First-principles data

When Rb₂CePd₃F₁₂ [No. 166] is calculated with r2SCAN, the electron mass (in the ab plane) is 15 m_e. We ran r2SCAN on NaNF [No. 14] and found that its electron mass (along c) is 1.7 m_e and its electron mass (along b) is 4.0 m_e. We ran r2SCAN on Ba₃MgRe₂O₉ [No. 164] and found that its electron mass (in the ab plane) is 1.2 m_e and its electron mass (along c) is 2.0 m_e. We ran r2SCAN+rVV10 on C₃H₈O₆P₂Zn [No. 14] and found that its electron mass (at 11° from the normal to the bc plane) is 0.60 m_e, its electron mass (along b) is 0.83 m_e and its electron mass (at 11° from c) is 1.3 m_e. We ran r2SCAN on CaReO₃ [No. 44] and found that its electron mass (along a) is 0.34 m_e and its electron mass (along c) is 5.0 m_e. We ran r2SCAN on Cs₂SnF₄ [No. 63] and found that its electron mass (along c) is 0.24 m_e, its electron mass (along b) is 4.7 m_e and its electron mass (along a) is 6.8 m_e. When C₃₉H₃₁NO₄S [No. 1] is calculated with r2SCAN+rVV10, the electron mass (at 3° from b) is 4.6 m_e and the electron mass (at 6° from a) is 9.3 m_e. When C₇H₁₂O₆ [No. 4] is calculated with r2SCAN+rVV10, the electron mass (at 12° from c) is 6.3 m_e, the electron mass (along b) is 8.5 m_e and the electron mass (at 12° from the normal to the bc plane) is 12 m_e. When Na2CeNdSe4 [P2/m] is calculated with r2SCAN+rVV10, the electron mass (along b) is 0.76 m_e, the electron mass (at 10° from the normal to the bc plane) is 0.81 m_e and the electron mass (at 10° from c) is 0.89 m_e. We ran r2SCAN on K₄PaO₅ [No. 2] and found that its electron mass (at 19° from the normal to the ac plane) is 12 m_e, its electron mass (at 8° from [101]) is 20 m_e and its electron mass (at 17° from [1−1−1]) is 49 m_e. When GaMoO₃ [No. 15] is calculated with r2SCAN+U, the electron mass (at 4° from the normal to the bc plane) is 0.42 m_e, the electron mass (along b) is 0.45 m_e and the electron mass (at 4° from c) is 0.47 m_e. We ran r2SCAN on SrPtGeO5 [C2/c] and found that its electron mass (at 11° from the normal to the bc plane) is 0.59 m_e, its electron mass (along b) is 0.71 m_e and its electron mass (at 11° from c) is 3.0 m_e.